Task: estimate the RPBE result for the (112̄0) face of Li₇NiSn₃ in R3m, rhombohedral.
Answer: RPBE-calculated hydrogen adsorption energy ΔE_H* -0.42 eV

Task: estimate the RPBE result for the (0001) face of Hf₃Al₃C₅ in P6₃/mmc, hexagonal (slab: large).
Answer: RPBE-calculated hydrogen adsorption energy ΔE_H* -0.78 eV

Q: What does RPBE give for the (112) face of Mn₃Ga₂Al₂ in C2/m, monoclinic?
A: The RPBE-calculated hydrogen adsorption energy ΔE_H* is -0.28 eV, the RPBE-calculated sulfur adsorption energy ΔE_S* is -1.38 eV and the difference in energy of adsorption (H minus S) at the GGA-RPBE level is 1.10 eV.

Q: What does RPBE give for the (110) face of LaNiBiO in P4/nmm, tetragonal (slab: large)?
A: The RPBE-calculated hydrogen adsorption energy ΔE_H* is -0.56 eV.

Task: estimate the RPBE result for the (0001) surface of Mn3Fe2Ge3 in P63/mcm.
Answer: RPBE-calculated hydrogen adsorption energy ΔE_H* -0.52 eV, RPBE-calculated sulfur adsorption energy ΔE_S* -1.45 eV and difference in energy of adsorption (H minus S) at the GGA-RPBE level 0.93 eV